First-principles data

When demicheleite-(I) (BiSI) is calculated with PET-MAD-S 1.6 (machine-learned potential), the unit cell volume is 390.2 Å³ and the number of atoms in the cell is 12. We ran PBEsol on Hg2SeTe (C2) and found that its unit cell volume is 1014 Å³ and its number of atoms in the cell is 32.